DFT results

[r²SCAN] ordered CeIr2Ge0.5Si1.5 (space group P-4m2): states at the Fermi level per eV per atom of its element (Ce 5d) = 0.43, states at the Fermi level per eV per atom of its element (Ce 4f) = 1.71, states at the Fermi level per eV per atom of its element (Ir 5d) = 0.25, states at the Fermi level per eV per atom of its element (Ge 4s) = 0.020, states at the Fermi level per eV per atom of its element (Ge 4p) = 0.27, states at the Fermi level per eV per atom of its element (Si 3p) = 0.21
[r²SCAN] Co4GaLa4 (space group C2/m): bulk modulus = 54 GPa
[r²SCAN with HSE06 band edges] GaS5ScSr2 (space group Cmc21), Sc vacancy (VSc), growth conditions most conducive to defect formation (remark: further charges may be stable): formation energy with Fermi level at valence band top (charge +1) = 0.74 eV, formation energy with Fermi level at valence band top (charge -1) = 3.06 eV, formation energy with Fermi level at valence band top (charge -3) = 6.21 eV
[r²SCAN] Ge2O7SnZr (space group C2): electrons per atom (filled shells, Ge 4s) = 0.5, band centre from the valence band top (filled shells, Ge 4s) = -8.59 eV, electrons per atom (filled shells, Ge 4p) = 1.0, band centre from the valence band top (filled shells, Ge 4p) = -5.47 eV, electrons per atom (filled shells, O 2p) = 5.0, band centre from the valence band top (filled shells, O 2p) = -3.74 eV
[r²SCAN] GdO12Ta4 (space group Pm): mean Bader basin volume (Gd) = 13.7 Å³, mean Bader basin volume (Ta) = 9.1 Å³, mean Bader basin volume (O) = 14.8 Å³
[r²SCAN+rVV10] Ge2La5Te2 (space group Cmce): electrons per atom (filled shells, La 5d) = 2.2, band centre from the Fermi level (filled shells, La 5d) = -2.08 eV, electrons per atom (filled shells, La 4f) = 0.1, band centre from the Fermi level (filled shells, La 4f) = -1.70 eV, electrons per atom (filled shells, Ge 4s) = 1.3, band centre from the Fermi level (filled shells, Ge 4s) = -7.92 eV
[r²SCAN] Ge2NTi2Y2 (space group I4/mmm): elastic constant (C44) = 58.2 GPa
[r²SCAN+rVV10] Na3AuTe2 (space group R-3c): field gradient Vzz (Na) = 0.59 ×10²¹ V/m², field gradient's asymmetry (Na) = 0.36, quadrupole coupling size (Na) = 1.49 MHz, highest NQR line (Na) = 0.761 MHz, field gradient Vzz (Te) = 33.0 ×10²¹ V/m², field gradient's asymmetry (Te) = 0.00
[r²SCAN shifted to the HSE06 gap] CaSn2F11 (space group Ibam): refractive index at long wavelengths = 1.40, electronic permittivity = 1.96, refractive index at 589 nm = 1.41, birefringence at long wavelengths = 0.061, birefringence at 589 nm = 0.068, Abbe number = 63
[PET-OMat-S (machine-learned potential)] AlAs4Ga6N3 (space group R3m): shear modulus (Hill average) = 39.30 GPa, Young's modulus (Hill average) = 101.1 GPa, elastic constant C11 = 122.9 GPa, elastic constant C12 = 53.08 GPa, elastic constant C13 = 45.93 GPa, elastic constant C33 = 181.9 GPa
[r²SCAN] GdHgPd (space group P-62m): log moment slope with log volume = 0.08, hydrostatic bulk modulus = 91.5 GPa
[r²SCAN] BaO8RhV2 (space group P-3): field gradient Vzz (Ba) = -4.64 ×10²¹ V/m², field gradient's asymmetry (Ba) = 0.00, quadrupole coupling size (Ba) = 26.5 MHz, highest NQR line (Ba) = 13.2 MHz, field gradient Vzz (Rh) = 19.6 ×10²¹ V/m², field gradient's asymmetry (Rh) = 0.00
[r²SCAN] Ce2Se4Sr (space group I-42d) (remark: the magnetic order is undecided): largest atomic moment = 1.02 μB, magnetisation = 0.00 T
[r²SCAN + spin-orbit coupling] ordered AgAlTe0.5Se1.5 (space group C2): undoped Seebeck coefficient (best conducting, 900 K) = -767 μV/K, undoped Seebeck coefficient (second, 900 K) = -778 μV/K, undoped Seebeck coefficient (third, 900 K) = -782 μV/K
[mBEEF] Bi2O7Si2 (space group C2/m), at 12 gigapascals: volume = 12.4 Å³ per atom
[r²SCAN] rock-salt InP (space group Fm-3m): root-mean-square Fermi velocity = 7.47 10⁵ m/s, plasma frequency along a = 6.28 eV, plasma frequency along b = 6.28 eV, plasma frequency along c = 6.28 eV